half-Heusler FeTeTi by DFT-PBEsol => E$_{form}$ -0.58 eV per atom